Ba4CrTa3O12 [Im-3m] | r2SCAN+U | Ta quadrupolar asymmetry parameter ηQ 0.00 | magnitude of the Ta quadrupole coupling constant 424 MHz | position of the highest-frequency peak in the tantalum NQR spectrum 90.9 MHz
C16H24Br4CuN2 [C2] | HSE06+D3 (remark: doubtful) | hole effective mass (harmonic mean over directions) 5.409 m0